Computed values

crystal & symmetry & method & result \\
\hline
TmNi2B2C & I4/mmm & r²SCAN+rVV10 & unit cell volume (12 atoms) 125.0 Å³; volume per atom 10.42 Å³ \\
BeWO$_{4}$ & P2$_{1}$/c & r²SCAN & unit cell volume (Z = 4) 384.2 Å³ \\